BEEF-vdW run on cubic yttrium gallium oxide YGaO3 in Pm-3m finished: frequency of the lowest Γ-point optical mode (negative values denote imaginary frequencies) = -170.7 cm-1
r2SCAN run on Zr4Ir3Pd in Pm finished: Bader partial charge averaged over Zr sites = 1.69 e, Bader partial charge averaged over Ir sites = -1.83 e, Bader partial charge averaged over Pd sites = -1.27 e